## MgScO(BO3) [P21/m]
r2SCAN results
cell volume: 142.9 Å³
number of atoms in the cell: 14
volume per atom: 10.21 Å³

## In2Ga2PAs3 [R3m]
LDA results
cell volume V (hexagonal axes): 578.9 Å³
number of formula units Z: 3

## monoclinic BeCsI3 [C2/m, monoclinic]
r2SCAN+rVV10 results
conventional cell volume: 790.2 Å³
number of atoms in the cell: 20

## tetragonal SnCaN2 [I-42d, tetragonal]
PBEsol results
unit cell volume (Z = 4): 248.7 Å³

## cubic Be4CoB [F-43m, cubic]
PBE results
unit cell volume (Z = 4): 178.8 Å³

## tetragonal Hg5Se4Te [I-4m2, tetragonal]
PBEsol results
cell volume: 602.1 Å³
number of atoms in the cell: 20
volume per atom: 30.11 Å³

## monoclinic BiCuBaTe3 [P21/m, monoclinic]
PET-OMat-S+D3(BJ) (machine-learned potential) results
volume of the unit cell: 390.0 Å³
number of atoms in the cell: 12
volume per atom: 32.50 Å³

## Li2TeF6 [P312]
PBEsol results
unit cell volume (Z = 1): 108.6 Å³
volume per atom: 12.06 Å³

## monoclinic TaInO3 [C2/m, monoclinic]
r2SCAN results
cell volume V (40 atoms): 680.7 Å³

## monoclinic CuZnPb4O6 [C2/m, monoclinic]
SevenNet-l3i5 (machine-learned potential) results
remark: doubtful: it relaxed to a cell whose proportions differ from the given one's by over 8%
unit cell volume: 393.5 Å³
number of formula units Z: 2

## trigonal ZnMg3Ge2O8 [P-3m1, trigonal]
PBEsol results
unit cell volume (14 atoms): 154.1 Å³

## monoclinic Al2In2N3P [Cm, monoclinic]
HSE06 results
volume of the conventional unit cell (Z = 2): 240.1 Å³
volume per atom: 15.01 Å³

## monoclinic SnCaSr2Te2Se2 [P2/m, monoclinic]
PBEsol results
unit cell volume: 248.5 Å³
number of atoms in the cell: 8

## orthorhombic Pd2Mg5Sc [Immm, orthorhombic]
r2SCAN results
unit cell volume: 313.6 Å³
number of formula units Z: 2
volume per atom: 19.60 Å³

## CsRb2P [P63mc]
r2SCAN+rVV10 results
unit cell volume (8 atoms): 327.8 Å³

## tetragonal AgErSb2 [P4/nmm, tetragonal]
r2SCAN+rVV10 results
volume of the conventional unit cell (8 atoms): 189.5 Å³

## tetragonal NiTiLaAs2 [I-4m2, tetragonal]
optB86b-vdW results
cell volume: 192.4 Å³
number of formula units Z: 2

## tetragonal Ni2ScB2 [I4/mmm, tetragonal]
r2SCAN results
unit cell volume (Z = 2): 101.0 Å³
volume per atom: 10.10 Å³

## zinc-blende GaN [F-43m, cubic]
MS-B86bl results
cell volume V: 91.63 Å³
number of formula units Z: 4
volume per atom: 11.45 Å³

## Ta3TiZn2Si2 [Fmm2]
AM05 results
conventional cell volume: 479.3 Å³
number of atoms in the cell: 32

## AgGa2AsS2 [P63mc]
r2SCAN results
cell volume V: 791.3 Å³
number of atoms in the cell: 36

## monoclinic TlKRb2Br4 [P2/m, monoclinic]
r2SCAN+SOC results
unit cell volume: 311.9 Å³
number of formula units Z: 1
volume per atom: 38.99 Å³

## orthorhombic ZnFe2LiAs2 [Pmma, orthorhombic]
PBEsol results
unit cell volume: 167.3 Å³
number of formula units Z: 2

## rock-salt LaSb [Fm-3m, cubic]
PBE+D3 results
cell volume V (Z = 4): 270.3 Å³
volume per atom: 33.79 Å³